* ZrBaSe$_3$ (Pnma): r2SCAN unit cell volume 570.4 Å³, number of atoms in the cell 20
* Cs3MnBr5 (Cmcm): r2SCAN+rVV10 unit-cell volume (36 atoms) 1275 Å³